DFT results

| Crystal | Space group | Case | Functional | Remark | Result |
|---|---|---|---|---|---|
| Fm-3m KF(100) on Pm-3m TlCl(110), fit 2 | - | - | r²SCAN+rVV10 | - | ideal work of separation (W_sep) 0.370 J m⁻²; shortest interatomic distance across the interface 2.85 angstrom; interfacial dipole -0.943 eV |
| RbLi₂NbS₄ | I4̄2m, tetragonal | - | r²SCAN + spin-orbit coupling | - | spin-orbit-induced spin splitting in the valence band 12 meV; magnitude of the conduction-band spin splitting 0.00 meV |
| C₁₀H₇BF₂ | P2₁/c, monoclinic | - | DFT-HSE06 | - | calculated direct band gap 3.29 eV; calculated E_g (with SOC) 3.29 eV |
| TaV₃Te₈ | P6̄m2, hexagonal | - | rVV10 | - | cell parameter a 3.695 angstrom; c-axis lattice parameter 27.20 angstrom |
| Ba2Y2O5 | C2/m | Mg on Y's site | the study of a defect (r²SCAN, against HSE06's band edges, with one trapped carrier's self-interaction removed) | - | energy of formation of the defect with the Fermi energy at the gap centre, in the growth limit that favours it 0.67 eV |
| Pd₃Au₄Zn₂ | C2/m, monoclinic | - | DFT-r2SCAN | - | unscreened Drude plasma energy 5.84 eV; lowest principal unscreened plasma frequency 5.12 eV; LSPR quality factor −ε′/ε″ (λ = 633 nm) 0.47; solar absorptance of an opaque sample 33 %; T_lum (film thickness 10 nm) 28 %; bandwidth of hyperbolic dispersion 0.00 eV |
| La3AsO6 | Cmc21 | - | DFT-r2SCAN | - | formation enthalpy -3.13 eV per atom |
| Ca3Si9B36C | R3m | - | DFT-r2SCAN | - | B/G 1.08; speed of longitudinal sound waves 12.0 km s⁻¹; transverse acoustic velocity 7.72 km s⁻¹; average elastic wave velocity v_m 8.47 km s⁻¹; T_D 1169 K; minimum phonon thermal conductivity 3.3 W m-1 K-1 |
| AgZn₂InTe₄ | I4̄2m, tetragonal | mobile electrons | r²SCAN + spin-orbit coupling | - | thermoelectric power (TEP) at 900 K with doping of 1e+18 per cubic centimetre -353 μV K⁻¹; thermoelectric power (TEP) at 900 K with doping of 1e+19 per cubic centimetre -180 μV K⁻¹; thermoelectric power (TEP) at 900 K with doping of 1e+20 per cubic centimetre -104 μV K⁻¹ |
| Sn₂₇.₆Al₂.₄In₂.₄Zn₂.₄O₆₅ glass | - | - | r²SCAN+rVV10 | a learned potential made the glass | mass density 6.412 g/cm³; tensile modulus 127.975 GPa; avg. CN of cations 5.675; average bond length d_avg 2.056 angstrom; formation energy -1.829 eV per atom |
| Zr4Zn2In | Cc | - | DFT-r2SCAN | - | product of resistivity and electron mean free path along the least favourable axis 79.7 ×10⁻¹⁶ Ω m² |
| Tl2CoCl4 | P21/m | - | r²SCAN+U+rVV10 | - | net magnetic moment μ 0.00 μB/atom |
| C₆F₆ | P2₁/c, monoclinic | - | rVV10 | - | electron effective mass m* 0.67 m0 |
| CdI2-type SiS₂ | - | +1% uniaxial strain along [11-20], other dimensions held | HSE06+D3 | - | calculated bandgap energy 2.19 eV |
| Ta₄W₃Mo₄ | C2/m, monoclinic | - | DFT-r2SCAN | - | Re ε_r at 633 nm wavelength -3.9; imaginary part of the relative permittivity at 633 nm 25 |
| ordered Ta₀.₂₅Nb₀.₇₅N | Cmm2, orthorhombic | - | DFT-PBEsol | - | K_0 344 GPa |